Simulation summary

According to r²SCAN with HSE06 band edges, the WIr/c-BN(110) interface (remark: this method failed its lab check) has an electron barrier height of 3.12 eV and a hole barrier height of 2.66 eV.